Within PET-OMat-S (machine-learned potential), Ge1 Pb5 Sn2 in P3m1 is found to have a cell volume V of 627.8 Å³ and a number of atoms in the cell of 16.

Within SevenNet-0 (machine-learned potential), Bi1 Li1 Te2 in R$\bar{3}$m is found to have a unit cell volume (hexagonal axes) of 357.5 Å³ and a number of atoms in the cell of 12.

Hf1 Te6 Ti1 Zr1 in P3m1 was studied in PBE+D3(BJ), where its volume of the unit cell (Z = 1) equals 245.4 Å³.

Mg1 Mo5 Te8 in F$\bar{4}$3m was studied in MACE-MPA-0 (machine-learned potential), where its cell volume equals 1513 Å³ and its number of formula units Z equals 4.

C1 Si1 in Imm2 was studied in HSE03, where its unit cell volume equals 129.7 Å³ and its number of formula units Z equals 6.

Fe1 Ni1 V6 in Pm$\bar{3}$ was studied in DFT (PBE), where its cell volume (8 atoms) equals 100.8 Å³.

Cu4InGa3O8 in P-3m1 was studied in DFT-LDA, where its cell volume equals 182.1 Å³ and its number of formula units Z equals 1.

Within DFT (r2SCAN), MoIr in P-6m2 is found to have a unit cell volume of 29.62 Å³ and a number of atoms in the cell of 2.

Within GFN1-xTB (tight binding), Ge1 Si3 Sn2 in I$\bar{4}$m2 is found to have a volume of the conventional unit cell (Z = 2) of 308.9 Å³.

Within DFT (r2SCAN), Ir4 Na5 O12 in P$\bar{1}$ is found to have a cell volume V of 253.9 Å³ and a number of atoms in the cell of 21.

La2 Si2 Te1 in R$\bar{3}$m was studied in DFT (PBEsol), where its unit cell volume (hexagonal axes, 15 atoms) equals 381.8 Å³.

Within rev-vdW-DF2, Bi1 Ga1 Se2 Te1 in Cm is found to have a volume of the unit cell (Z = 4) of 602.7 Å³ and a volume per atom of 30.13 Å³.